Simulation summary

According to r²SCAN, TiTaVO6 (P42nm) has a unit cell volume (Z = 2) of 194.8 Å³ and a volume per atom of 10.82 Å³.

At the PET-OMat-S (machine-learned potential) level, MnOsPtGa (R3m) shows a cell volume (hexagonal axes, Z = 3) of 172.3 Å³.

According to r²SCAN, CsAg (Pm-3m) has a volume of the unit cell of 87.33 Å³ and a number of formula units Z of 1.

According to SCAN, BaPbGe$_{2}$O$_{6}$ (P4/mmm) has a unit cell volume (10 atoms) of 116.7 Å³ and a volume per atom of 11.67 Å³.

According to GGA-PBEsol, SrMgSn (Pnma) has a conventional cell volume of 345.0 Å³ and a number of atoms in the cell of 12.

According to r²SCAN, K$_{3}$CrH$_{7}$ (Fmm2) has a volume of the unit cell of 603.2 Å³ and a number of formula units Z of 4.

According to DFT-LDA, K4TeSe (P4/mmm) has a conventional cell volume of 226.6 Å³ and a number of formula units Z of 1.

According to r²SCAN, MnIr$_{3}$ (P4/mmm) (remark: not the ground state) has a cell volume (Z = 1) of 55.70 Å³.

At the r²SCAN level, monoclinic CuF$_{2}$ (P2$_{1}$/c) shows a cell volume (6 atoms) of 68.88 Å³ and a volume per atom of 11.48 Å³.

According to PET-OMat-S (machine-learned potential), hexagonal close-packed Zn has a volume of the conventional unit cell of 30.13 Å³ and a number of atoms in the cell of 2.

According to GGA-PBEsol, TiMoPt$_{6}$ (P4/mmm) has a volume of the conventional unit cell of 119.7 Å³ and a number of formula units Z of 1.

According to r²SCAN+rVV10, Cs2CdGeTe4 (Fddd) has a volume of the conventional unit cell (64 atoms) of 2696 Å³.

According to r²SCAN+rVV10, CuMgMnPtSe$_{4}$ (P$\bar{3}$m1) has a volume of the conventional unit cell of 1537 Å³ and a number of atoms in the cell of 80.

According to r²SCAN, Na$_{3}$Cr$_{3}$SiSe$_{8}$ (R$\bar{3}$m) has a unit cell volume (hexagonal axes) of 977.9 Å³ and a number of formula units Z of 3.

At the r²SCAN level, GaAlNSb (P2/m) shows a cell volume V (8 atoms) of 173.3 Å³.

At the PET-OMat-S (machine-learned potential) level, SiGe (Cm) shows a unit cell volume of 439.2 Å³, a number of formula units Z of 10 and a volume per atom of 21.96 Å³.